Computed values

* Zn-Al compound ZnAl (P4/nmm, tetragonal): r2SCAN elastic stiffness constant C$_{11}$ 150 GPa, elastic stiffness constant C$_{12}$ 76.5 GPa, elastic stiffness constant C$_{13}$ 47.6 GPa, elastic stiffness constant C$_{33}$ 175 GPa, elastic stiffness constant C$_{44}$ 39.3 GPa, elastic stiffness constant C$_{66}$ 38.3 GPa
* PdAuSb$_{4}$ (palladium gold antimonide) (P2$_{1}$/c, monoclinic): r2SCAN elastic stiffness constant C$_{44}$ 30.0 GPa, elastic stiffness constant C$_{55}$ 30.3 GPa, elastic stiffness constant C$_{66}$ 30.1 GPa, elastic stiffness constant C$_{15}$ -1.5 GPa, elastic stiffness constant C$_{25}$ 0.1 GPa, elastic stiffness constant C$_{35}$ -0.6 GPa
* Mn2AuN (P21/m): r2SCAN elastic stiffness constant C$_{44}$ 62.2 GPa, elastic stiffness constant C$_{55}$ 21.9 GPa, elastic stiffness constant C$_{66}$ 60.8 GPa, elastic stiffness constant C$_{15}$ 2.5 GPa, elastic stiffness constant C$_{25}$ 14.4 GPa, elastic stiffness constant C$_{35}$ -9.5 GPa
* LaBi$_{3}$Ni$_{4}$O$_{12}$ (lanthanum bismuth nickel oxide) (P1, triclinic): r²SCAN+U elastic stiffness constant C$_{45}$ 3.1 GPa, elastic stiffness constant C$_{46}$ -7.0 GPa, elastic stiffness constant C$_{56}$ -4.7 GPa
* MnHfSnO$_{6}$ (manganese hafnium tin oxide) (P4$_{2}$nm, tetragonal): r²SCAN+U elastic stiffness constant C$_{11}$ 283 GPa, elastic stiffness constant C$_{12}$ 193 GPa, elastic stiffness constant C$_{13}$ 151 GPa, elastic stiffness constant C$_{33}$ 449 GPa, elastic stiffness constant C$_{44}$ 111 GPa, elastic stiffness constant C$_{66}$ 215 GPa
* Sr$_{2}$Ca(BO$_{3}$)$_{2}$ (C2/m, monoclinic): r2SCAN elastic stiffness constant C$_{11}$ 226 GPa, elastic stiffness constant C$_{12}$ 51.7 GPa, elastic stiffness constant C$_{13}$ 60.7 GPa, elastic stiffness constant C$_{22}$ 216 GPa, elastic stiffness constant C$_{23}$ 60.9 GPa, elastic stiffness constant C$_{33}$ 128 GPa
* La-Zn-Ga compound LaZn$_{3}$Ga$_{4}$ (P4/mmm, tetragonal): r2SCAN elastic stiffness constant C$_{11}$ 125 GPa, elastic stiffness constant C$_{12}$ 46.1 GPa, elastic stiffness constant C$_{13}$ 49.9 GPa, elastic stiffness constant C$_{33}$ 152 GPa, elastic stiffness constant C$_{44}$ 55.1 GPa, elastic stiffness constant C$_{66}$ 37.4 GPa
* Ca$_{3}$Al$_{2}$Ge$_{4}$ (calcium aluminum germanide) (C2/m, monoclinic): r2SCAN elastic stiffness constant C$_{11}$ 91.1 GPa, elastic stiffness constant C$_{12}$ 29.6 GPa, elastic stiffness constant C$_{13}$ 30.1 GPa, elastic stiffness constant C$_{22}$ 85.0 GPa, elastic stiffness constant C$_{23}$ 43.4 GPa, elastic stiffness constant C$_{33}$ 92.7 GPa
* Hf-V-Mn compound HfV$_{2}$Mn$_{3}$ (P4/mmm, tetragonal): r2SCAN elastic stiffness constant C$_{11}$ 174 GPa, elastic stiffness constant C$_{12}$ 29.4 GPa, elastic stiffness constant C$_{13}$ 49.9 GPa, elastic stiffness constant C$_{33}$ 181 GPa, elastic stiffness constant C$_{44}$ 73.2 GPa, elastic stiffness constant C$_{66}$ 62.3 GPa
* Y$_{2}$AlSe (yttrium aluminum selenide) (Cmcm, orthorhombic): r2SCAN elastic stiffness constant C$_{44}$ 36.7 GPa, elastic stiffness constant C$_{55}$ 77.6 GPa, elastic stiffness constant C$_{66}$ 39.6 GPa
* C$_{44}$H$_{26}$ (P-1, triclinic): r²SCAN+rVV10 elastic stiffness constant C$_{44}$ 10.4 GPa, elastic stiffness constant C$_{55}$ 5.2 GPa, elastic stiffness constant C$_{66}$ 3.5 GPa, elastic stiffness constant C$_{14}$ -1.5 GPa, elastic stiffness constant C$_{15}$ -0.5 GPa, elastic stiffness constant C$_{16}$ 0.9 GPa
* TiIrPd (Cmcm): r2SCAN elastic stiffness constant C$_{44}$ 115 GPa, elastic stiffness constant C$_{55}$ 126 GPa, elastic stiffness constant C$_{66}$ 74.3 GPa
* Sr3ZnCoO6 (C2/c): r²SCAN+U elastic stiffness constant C$_{46}$ -15.2 GPa
* YRh5Sn2 (Immm): r2SCAN (remark: elastically unstable) elastic stiffness constant C$_{44}$ 45.9 GPa, elastic stiffness constant C$_{55}$ -10.9 GPa, elastic stiffness constant C$_{66}$ 50.1 GPa
* PdRhTe$_{4}$ (palladium rhodium telluride) (P2/m, monoclinic): r²SCAN+rVV10 elastic stiffness constant C$_{44}$ 31.3 GPa, elastic stiffness constant C$_{55}$ 27.0 GPa, elastic stiffness constant C$_{66}$ 23.7 GPa, elastic stiffness constant C$_{15}$ 4.4 GPa, elastic stiffness constant C$_{25}$ -6.9 GPa, elastic stiffness constant C$_{35}$ 19.5 GPa
* V5FeSi2 (P-4m2): r2SCAN elastic stiffness constant C$_{11}$ 367 GPa, elastic stiffness constant C$_{12}$ 128 GPa, elastic stiffness constant C$_{13}$ 84.7 GPa, elastic stiffness constant C$_{33}$ 420 GPa, elastic stiffness constant C$_{44}$ 117 GPa, elastic stiffness constant C$_{66}$ 126 GPa
* Mg4Ag5Au (C2/m): r2SCAN elastic stiffness constant C$_{46}$ -15.2 GPa
* C2H14F2Fe2N2O10S2 (P-1): r²SCAN+U+rVV10 elastic stiffness constant C$_{24}$ -2.9 GPa, elastic stiffness constant C$_{25}$ 3.6 GPa, elastic stiffness constant C$_{26}$ 1.3 GPa, elastic stiffness constant C$_{34}$ -2.1 GPa, elastic stiffness constant C$_{35}$ 0.3 GPa, elastic stiffness constant C$_{36}$ -4.2 GPa
* Sr2MnWO6 (P2_1/c, #14): r²SCAN+U elastic stiffness constant C$_{46}$ 0.8 GPa
* C$_{14}$H$_{8}$S$_{4}$ (dibenzotetrathiafulvalene) (Cc, monoclinic): r²SCAN+rVV10 elastic stiffness constant C$_{44}$ 5.9 GPa, elastic stiffness constant C$_{55}$ 2.1 GPa, elastic stiffness constant C$_{66}$ 5.9 GPa, elastic stiffness constant C$_{15}$ -0.2 GPa, elastic stiffness constant C$_{25}$ -0.3 GPa, elastic stiffness constant C$_{35}$ -0.4 GPa
* Ca$_{2}$Hf$_{3}$O$_{8}$ (calcium hafnium oxide) (C2/m, monoclinic): r2SCAN elastic stiffness constant C$_{11}$ 179 GPa, elastic stiffness constant C$_{12}$ 63.1 GPa, elastic stiffness constant C$_{13}$ 83.2 GPa, elastic stiffness constant C$_{22}$ 266 GPa, elastic stiffness constant C$_{23}$ 108 GPa, elastic stiffness constant C$_{33}$ 217 GPa
* GaAlS$_{3}$ (gallium aluminum sulfide) (Cc, monoclinic): r2SCAN elastic stiffness constant C$_{44}$ 27.4 GPa, elastic stiffness constant C$_{55}$ 26.8 GPa, elastic stiffness constant C$_{66}$ 23.1 GPa, elastic stiffness constant C$_{15}$ -5.0 GPa, elastic stiffness constant C$_{25}$ -1.1 GPa, elastic stiffness constant C$_{35}$ -7.5 GPa
* Y-Sc compound Y$_{3}$Sc$_{7}$ (C2/m, monoclinic): r2SCAN elastic stiffness constant C$_{11}$ 94.5 GPa, elastic stiffness constant C$_{12}$ 30.5 GPa, elastic stiffness constant C$_{13}$ 18.1 GPa, elastic stiffness constant C$_{22}$ 76.3 GPa, elastic stiffness constant C$_{23}$ 36.0 GPa, elastic stiffness constant C$_{33}$ 91.9 GPa
* Sr-Mg-Pt compound SrMg$_{5}$Pt$_{2}$ (Immm, orthorhombic): r2SCAN elastic stiffness constant C$_{44}$ 16.4 GPa, elastic stiffness constant C$_{55}$ 27.1 GPa, elastic stiffness constant C$_{66}$ 36.3 GPa
* Lu$_{2}$Mo$_{2}$C$_{3}$ (lutetium molybdenum carbide) (C2/m, monoclinic): r2SCAN elastic stiffness constant C$_{11}$ 349 GPa, elastic stiffness constant C$_{12}$ 107 GPa, elastic stiffness constant C$_{13}$ 112 GPa, elastic stiffness constant C$_{22}$ 320 GPa, elastic stiffness constant C$_{23}$ 88.7 GPa, elastic stiffness constant C$_{33}$ 290 GPa
* Fe$_{5}$O$_{2}$F$_{8}$ (P2$_{1}$, monoclinic): r²SCAN+U elastic stiffness constant C$_{46}$ -22.8 GPa
* Ti8Se3 (C2/m): r2SCAN elastic stiffness constant C$_{11}$ 211 GPa, elastic stiffness constant C$_{12}$ 87.3 GPa, elastic stiffness constant C$_{13}$ 73.4 GPa, elastic stiffness constant C$_{22}$ 197 GPa, elastic stiffness constant C$_{23}$ 92.2 GPa, elastic stiffness constant C$_{33}$ 205 GPa
* Nb6Mo2Ga (P-3m1): r2SCAN elastic stiffness constant C$_{11}$ 283 GPa, elastic stiffness constant C$_{12}$ 165 GPa, elastic stiffness constant C$_{13}$ 141 GPa, elastic stiffness constant C$_{33}$ 283 GPa, elastic stiffness constant C$_{44}$ 60.9 GPa, elastic stiffness constant C$_{14}$ -3.2 GPa
* TlFeSe2 (C2/m): r²SCAN+rVV10 elastic stiffness constant C$_{11}$ 35.2 GPa, elastic stiffness constant C$_{12}$ 12.4 GPa, elastic stiffness constant C$_{13}$ 16.8 GPa, elastic stiffness constant C$_{22}$ 63.2 GPa, elastic stiffness constant C$_{23}$ 20.9 GPa, elastic stiffness constant C$_{33}$ 37.4 GPa
* ThTi$_{2}$O$_{6}$ (thorium titanate) (C2/m, monoclinic): r2SCAN elastic stiffness constant C$_{11}$ 244 GPa, elastic stiffness constant C$_{12}$ 106 GPa, elastic stiffness constant C$_{13}$ 123 GPa, elastic stiffness constant C$_{22}$ 311 GPa, elastic stiffness constant C$_{23}$ 106 GPa, elastic stiffness constant C$_{33}$ 235 GPa
* Mo-Ni-Ga compound MoNi$_{6}$Ga (P4/mmm, tetragonal): r2SCAN elastic stiffness constant C$_{11}$ 320 GPa, elastic stiffness constant C$_{12}$ 181 GPa, elastic stiffness constant C$_{13}$ 182 GPa, elastic stiffness constant C$_{33}$ 306 GPa, elastic stiffness constant C$_{44}$ 125 GPa, elastic stiffness constant C$_{66}$ 128 GPa
* Mg$_{14}$ZnCoO$_{16}$ (magnesium zinc cobalt oxide) (Pmmm, orthorhombic): r²SCAN+U elastic stiffness constant C$_{44}$ 146 GPa, elastic stiffness constant C$_{55}$ 146 GPa, elastic stiffness constant C$_{66}$ 147 GPa